First-principles data

crystal  space group  method  result
TaNbW$_{2}$C$_{2}$  P3m1  r2SCAN  unit cell volume 78.90 Å³; number of formula units Z 1
ordered Cd$_{0.8}$Zn$_{0.2}$Se  I$\bar{4}$m2  rev-vdW-DF2  unit cell volume 564.0 Å³; number of atoms in the cell 20
Cs2RbAsF6  Fm-3m  r2SCAN  unit cell volume 838.7 Å³; number of atoms in the cell 40
Rh  -  PBEsol  unit cell volume 54.36 Å³; number of atoms in the cell 4
InNaO  P4/mmm  MACE-MPA-0 (machine-learned potential)  unit cell volume 50.21 Å³; number of formula units Z 1
Mn4FePtNi4  P4mm  PBEsol  unit cell volume 120.5 Å³; number of atoms in the cell 10
RhNiP  F$\bar{4}$3m  WC  unit cell volume 154.0 Å³; number of formula units Z 4
Sr$_{2}$NiUO$_{6}$  C2/m  r2SCAN+U  unit cell volume (20 atoms) 272.4 Å³
TiO$_{2}$-II  -  Buckingham (force field)  unit cell volume (Z = 4) 120.1 Å³; volume per atom 10.01 Å³
LiCuAl$_{7}$O$_{14}$H$_{5}$  R3m  r2SCAN  unit cell volume (hexagonal axes, Z = 3) 672.0 Å³; volume per atom 8.000 Å³
Heusler TiRu$_{2}$Al  Fm$\bar{3}$m  RPBE  unit cell volume 230.2 Å³; number of atoms in the cell 16
TiPtSiGe  Pmn2$_{1}$  PET-OMAD-S (machine-learned potential)  unit cell volume (8 atoms) 125.8 Å³; volume per atom 15.72 Å³
DyV$_{2}$Ga$_{4}$  I4/mmm  r2SCAN  unit cell volume 231.1 Å³; number of formula units Z 2
MgW$_{2}$N$_{4}$  R$\bar{3}$m  r2SCAN+rVV10  unit cell volume (hexagonal axes) 220.3 Å³; number of formula units Z 3; volume per atom 10.49 Å³
Ca$_{2}$Pd$_{5}$Au$_{2}$In  P4/mbm  r2SCAN  unit cell volume 379.6 Å³; number of formula units Z 2
FeB  P-6m2  r2SCAN  unit cell volume 16.04 Å³; number of formula units Z 1
Cu2AlGaO4  P-3m1  LDA  unit cell volume 81.40 Å³; number of formula units Z 1
BaPbGe$_{2}$O$_{6}$  Fm$\bar{3}$m  SCAN  unit cell volume (Z = 4) 466.4 Å³
CdSe  P6$_{3}$/mmc  PET-OMat-S (machine-learned potential)  unit cell volume (4 atoms) 96.25 Å³; volume per atom 24.06 Å³
Sr2NBr  R-3m  r2SCAN  unit cell volume (hexagonal axes) 294.4 Å³; number of atoms in the cell 12
AlB2-type NbB2  P6/mmm  PET-MAD-S 1.6 (machine-learned potential)  unit cell volume 27.97 Å³; number of atoms in the cell 3
LaZrSb  P4/nmm  r2SCAN  unit cell volume (Z = 2) 170.6 Å³
Li2PtSn2  I41/amd  r2SCAN+rVV10  unit cell volume 387.8 Å³; number of formula units Z 4; volume per atom 19.39 Å³
HfTaSe  P4/nmm  r2SCAN+rVV10  unit cell volume 119.3 Å³; number of formula units Z 2
TiCo$_{2}$Al$_{5}$  I4/mmm  HSE12s  unit cell volume (16 atoms) 214.2 Å³
KBaTiNbO$_{6}$  F$\bar{4}$3m  MACE-MPA-0+D3(BJ) (machine-learned potential)  unit cell volume (40 atoms) 518.7 Å³
HfZr$_{2}$N$_{3}$  I4/mmm  MACE-MPA-0 (machine-learned potential)  unit cell volume (Z = 2) 144.7 Å³
B2 TiRu  Pm-3m  LDA  unit cell volume (Z = 1) 27.65 Å³
HfZr$_{2}$NbSe$_{8}$  I4/mmm  MACE-MPA-0 (machine-learned potential)  unit cell volume (24 atoms) 557.8 Å³
CdI2-type SnSe$_{2}$  -  LDA  unit cell volume (Z = 1) 74.09 Å³
TiCu$_{3}$  Pm$\bar{3}$m  MACE-MPA-0 (machine-learned potential)  unit cell volume 53.33 Å³; number of atoms in the cell 4
U$_{2}$Rh$_{3}$Si$_{5}$  Ibam  r2SCAN  unit cell volume (Z = 4) 663.2 Å³